Simulation summary

At the PET-OMAD-S (machine-learned potential) level, GeBiSbSe₄ (space group I4̄m2) shows a conventional cell volume of 362.5 Å³ and a number of formula units Z of 2.